Computed values

According to r2SCAN, PdPtCuIn in F4̄3m, no. 216 has a L* of 80, a CIELAB a* of 1, a CIE b* of 10 and a CIE 1976 a,b chroma of 10.
According to r2SCAN, MgIn₂Ga₆ in P6/mmm, no. 191 has a L* of 89, a CIELAB a* of 3, a CIE b* of -2 and a CIE 1976 a,b chroma of 3.
According to r2SCAN, La3Ir2PdSn3 in P-62m has a L* of 76, a CIELAB a* of 1, a CIE b* of 1 and a CIE 1976 a,b chroma of 1.
According to r2SCAN, La₅Sn in C2/m, no. 12 has a L* of 85, a CIELAB a* of -1, a CIE b* of 3 and a CIE 1976 a,b chroma of 4.
According to r2SCAN, Ta₂AlC MAX phase has a L* of 72, a CIELAB a* of 3, a CIE b* of 4 and a CIE 1976 a,b chroma of 5.
At the r2SCAN level, MgIn₂Ga₂ in P4/mbm, no. 127 shows a L* of 94, a CIELAB a* of 0.00, a CIE b* of -1 and a CIE 1976 a,b chroma of 1.
According to r2SCAN, Co2Si3 in P-3m1 has a L* of 73, a CIELAB a* of -1, a CIE b* of 2 and a CIE 1976 a,b chroma of 2.
According to r2SCAN, Au₆InGe₂ in C2/m, no. 12 has a L* of 89, a CIELAB a* of 0.00, a CIE b* of 2 and a CIE 1976 a,b chroma of 2.
At the r2SCAN level, Hf2Ru5GeB2 in P4/mbm shows a L* of 73, a CIELAB a* of 1, a CIE b* of -3 and a CIE 1976 a,b chroma of 3.
At the r2SCAN+rVV10 level, CaLaRh in R3̄m, no. 166 shows a L* of 75, a CIELAB a* of 0.00, a CIE b* of 1 and a CIE 1976 a,b chroma of 1.
According to r2SCAN, MnGa₄ in Im3̄m, no. 229 has a L* of 78, a CIELAB a* of -5, a CIE b* of -5 and a CIE 1976 a,b chroma of 7.
According to r2SCAN+rVV10, RbIBr3 in Pmmn has a L* of 73, a CIELAB a* of -2, a CIE b* of 3 and a CIE 1976 a,b chroma of 3.